{"compound": "NaPtB", "space_group": "Cmce", "method": "r2SCAN meta-GGA", "CIELAB a* − b*": -15}